r2SCAN run on Sc4C2S (Cmcm) finished: product of resistivity and electron mean free path along the least favourable axis = 64.7 ×10⁻¹⁶ Ω m²
r2SCAN run on Ba3CaPa2O9 (P-3m1) finished: energy above the hull (EAH) = 3 meV atom⁻¹, energy of cohesion = 6.63 eV/atom, D_calc = 6.80 g/cc, ΔEf with SOC = -3.541 eV/atom
r2SCAN+rVV10 run on TlBeGaCl4 (P21/m) finished: ΔEf = -1.3 eV/atom
r2SCAN + spin-orbit coupling run on Ag2In2GeSe6 (Cc), conduction electrons (remark: The undoped crystal's own electrons and holes change the coefficient by 10 μV/K or more up to 10¹⁸ per cm³ at 900 K, and the second set's often at heavier doping and lower temperature too. Those values hang on the gap, and on giving electrons and holes the same relaxation time. r2SCAN usually makes a gap too narrow. HSE06 gives these bands a gap of 1.34 eV) finished: largest ratio of power factor to scattering time at 300 K = 1.6 ×10¹⁰ W/(m K² s), largest ratio of power factor to scattering time at 600 K = 4.5 ×10¹⁰ W/(m K² s), largest ratio of power factor to scattering time at 900 K = 8.8 ×10¹⁰ W/(m K² s)